Simulation summary

Compound & Symmetry & Case & Theory & Remark & Defect formation energy E^f for a mid-gap Fermi level [eV] \\
\hline
LaCuTeS & P21/c & Mg on Cu's site, in the growth that favours it most & r²SCAN with HSE06 band edges & - & 0.88 \\
Sm2Ti2O5S2 & I4/mmm & Mg on Sm's site, in the growth that favours it most & r²SCAN with HSE06 band edges & further charges may be stable & 1.35 \\
MgCdTe2 & Pmn21 & Li on Mg's site, in the growth that favours it most & r²SCAN+rVV10 with HSE06 band edges & further charges may be stable & 0.14 \\
Y4GeO8 & Pnma & Y vacancy, site 4c at 0.22 0.25 0.03, in the growth that favours it most & r²SCAN with HSE06 band edges & - & 2.47 \\
K$_3$AlP$_2$ & P-1 & point defect Ba$_{K}$, site 2i at 0.31 0.76 0.18, in the growth that favours it most & r²SCAN+rVV10 with HSE06 band edges & further charges may be stable & 0.02 \\
GaAlP2 & R3m & P on Al's site, in the growth that favours it most & r²SCAN with HSE06 band edges & - & 1.81 \\
CaP$_4$O$_{11}$ & Cmce & point defect Li$_{Ca}$, in the growth that favours it most & r²SCAN with HSE06 band edges & further charges may be stable & -0.02 \\
orthorhombic Ca$_2$Ge & - & point defect As$_{Ge}$, in the growth that favours it most & r²SCAN with HSE06 band edges & - & 0.06 \\
LiMg$_2$InSe$_4$ & Pmn2$_1$ & point defect Zn$_{In}$, in the growth that favours it most & r²SCAN+rVV10 with HSE06 band edges & further charges may be stable & 0.46 \\
Hf3Ni4Bi4 & I-42m & Hf vacancy, site 4d at 0 0.5 0.25, in the growth that favours it most & r²SCAN with HSE06 band edges & further charges may be stable & 2.71 \\
PrOBr & P4/nmm & point defect O$_{Br}$, in the growth that favours it most & r²SCAN+rVV10 with HSE06 band edges & - & 1.24 \\
BaP$_8$ & P-1 & point defect V$_{P}$, site 2i at 0.1 0.38 0.67, in the growth that favours it most & r²SCAN with HSE06 band edges & further charges may be stable & 0.90 \\
GeP2 & Pbam & Se on P's site, site 4g at 0.16 0.3 0, in the growth that favours it most & r²SCAN+rVV10 with HSE06 band edges & further charges may be stable & 0.63 \\
CsBa$_2$Ta$_3$O$_{10}$ & P4/mmm & point defect Sr$_{Cs}$, in the growth that favours it most & r²SCAN with HSE06 band edges & - & -0.94 \\
BaTi$_2$F$_{10}$ & C2/c & point defect Ta$_{Ti}$, in the growth that favours it most & r²SCAN with HSE06 band edges & further charges may be stable; Its formation energy is below zero at every Fermi level, so either the crystal takes up this defect in bulk, or a competing phase that would limit it isn't listed & -1.98 \\
Cu$_2$In$_2$SeS$_3$ & C2 & point defect Cr$_{Cu}$, in the growth that favours it most & r²SCAN with HSE06 band edges & - & 1.11 \\